Computed values

TiV2Ru in Immm was studied in r2SCAN, where its reflectance (450 nm) equals 59 %, its reflectance (550 nm) equals 61 %, its reflectance (633 nm) equals 58 % and its reflectance (650 nm) equals 58 %.
Ca8MgCu2 in C2/m was studied in r2SCAN, where its reflectance (450 nm) equals 62 %, its reflectance (550 nm) equals 71 %, its reflectance (633 nm) equals 74 % and its reflectance (650 nm) equals 74 %.
Within r2SCAN, CoMn$_{2}$Zn in No. 99 is found to have a reflectance (450 nm) of 48 %, a reflectance (550 nm) of 52 %, a reflectance (633 nm) of 58 % and a reflectance (650 nm) of 57 %.
La2SiBC in P21/m was studied in r2SCAN, where its reflectance (450 nm) equals 35 %, its reflectance (550 nm) equals 37 %, its reflectance (633 nm) equals 41 % and its reflectance (650 nm) equals 41 %.